{"formula": "intermetallic Sc₂In₃Al", "sg": "Cmmm", "xc": "r²SCAN", "colour CIELAB (L*)": 81, "colour CIELAB (a*)": 0.00, "colour CIELAB (b*)": 1, "colour CIELAB (C*)": 1}
{"formula": "intermetallic PtCuAuZn", "sg": "Pmmm", "xc": "r²SCAN", "colour CIELAB (L*)": 82, "colour CIELAB (a*)": -1, "colour CIELAB (b*)": 5, "colour CIELAB (C*)": 5}